a B2 VTc (110)/orthorhombic Si2N2O (110) stack was studied in r2SCAN+rVV10 with HSE06 band edges (remark: this method failed a lab check: a barrier's change between two metals on one substrate), where its Φ_Bn equals 3.82 eV and its Φ_Bp equals 2.83 eV.
Within r2SCAN+rVV10 with HSE06 band edges, Fd-3m YRh2(110) on R32 Ga7Te10(01-12) (remark: this method failed a lab check: a barrier's change between two metals on one substrate) is found to have a Φ_Bn of 1.09 eV and a Φ_Bp of 0.395 eV.
NiZn on GaN(10-10) was studied in r2SCAN with HSE06 band edges (remark: this method failed its lab check), where its Φ_Bn equals 1.13 eV and its Φ_Bp equals 2.02 eV.
a rutile IrO2 (100)/rhombohedral Ga2O3 (10-11) stack was studied in r2SCAN+rVV10 with HSE06 band edges (remark: this method failed a lab check: a barrier's change between two metals on one substrate), where its Φ_Bn equals 1.88 eV and its Φ_Bp equals 2.76 eV.
a VPt/β-Ga2O3 (100) Schottky junction was studied in r2SCAN with HSE06 band edges (remark: this method failed its lab check), where its Φ_Bn equals 0.43 eV and its Φ_Bp equals 3.76 eV.
Within r2SCAN+rVV10 with HSE06 band edges, Fm-3m Ag(110) on Fm-3m Na2S(110), fit 3 (remark: this method failed a lab check: a barrier's change between two metals on one substrate) is found to have a Φ_Bn of 1.05 eV and a Φ_Bp of 2.53 eV.
Within r2SCAN+rVV10 with HSE06 band edges, a hexagonal TaB2 (0001)/orthorhombic ScAlN2 (010) [wurtzite (10-10)] stack (remark: this method failed a lab check: a barrier's change between two metals on one substrate) is found to have a Φ_Bn of 1.53 eV and a Φ_Bp of 2.67 eV.
Within r2SCAN with HSE06 band edges, a ScNi2Ga/GaP (001) Schottky junction (remark: this method failed its lab check) is found to have a Φ_Bn of 0.89 eV and a Φ_Bp of 1.35 eV.